DFT results

Formula	Space group	Functional	ΔE_hull [meV/atom]	Energy of cohesion [eV per atom]	DOS at the Fermi level [per eV per atom]	Unrenormalised electronic heat capacity coefficient [mJ/(mol K²)]	Calculated density [g/cm3]
Ga2Zn3Cu4	R-3m	DFT (r2SCAN)	23	2.95	0.25	5.31	7.99